Calculations on W3Te4 [P63/m] (on the lattice of Nb3Te4) with r²SCAN (remark: without LO-TO splitting) yield a top optical phonon of 202 cm⁻¹.
With r2SCAN+rVV10, we obtain for monolayer WSe₂ in contact with Au(111) a unrelaxed work of separation of 0.616 J/m², a spacing of 2.95 Å, a work function of the contact of 5.27 eV and a change of vacuum level on adding the sheet of -0.847 eV.
Calculations on NbMo₈ [I4/mmm] with r²SCAN yield a unscreened plasma energy of free electrons of 7.49 eV, a least unscreened plasma energy over polarisations of 7.36 eV, a lowest plasmon of 11.14 eV, a plasmonic quality −ε1/ε2 at 633 nm of 0.04, a sunlight absorbed by an opaque piece of 33 % and a daylight through a 10 nm film of 14 %.
Calculations on holes in ZnIn2SeS3 [P2/m] with r2SCAN+SOC yield a highest power factor over relaxation time (300 K) of 7.0 ×10¹⁰ W/(m K² s), a highest power factor over relaxation time (600 K) of 19 ×10¹⁰ W/(m K² s) and a highest power factor over relaxation time (900 K) of 30 ×10¹⁰ W/(m K² s).
With r²SCAN, we obtain for Ag2InBS4 [I-4] an energy above hull of 23 meV/atom, a cohesive energy of 3.72 eV/atom and a density of 4.82 g/cm³.
With r2SCAN+rVV10, we obtain for La4BiPSe2 [P2/m] a states at the Fermi level per eV per atom of its element (La 5d) of 0.64, a states at the Fermi level per eV per atom of its element (La 4f) of 0.11, a states at the Fermi level per eV per atom of its element (Bi 6s) of 0.001, a states at the Fermi level per eV per atom of its element (Bi 6p) of 0.12, a states at the Fermi level per eV per atom of its element (P 3p) of 0.063 and a states at the Fermi level per eV per atom of its element (Se 4p) of 0.057.
Calculations on Pd_Hf× (15-fold site) in Hf₂TiPd₄As₄ [P1] (33-atom cell, μi = μi(pure element)) with SCAN+rVV10 (remark: doubtful: it includes the strain energy of another functional's geometry) yield a defect formation energy of 2.42 eV.
Calculations on As_In in Ca₃In₂As₄ [Pnnm] with r2SCAN+rVV10 with HSE06 band edges (remark: further charges may be stable) yield a transition level above valence band (+1/0) of 0.05 eV, a transition level below conduction band (+1/0) of 0.82 eV, a transition level above valence band (0/-2) of 0.86 eV and a transition level below conduction band (0/-2) of 0.01 eV.